DFT results

| Compound | Space group | Theory | m*<sub>DOS</sub>,h [m_e] | Hole effective density of states (Nv) at 300 K [cm⁻³] | ΔE(VB1–VB2) [eV] |
|---|---|---|---|---|---|
| RbN<sub>5</sub> | Pmmn | r2SCAN+rVV10 | 3.7 | 1.8e+20 | 0.00 |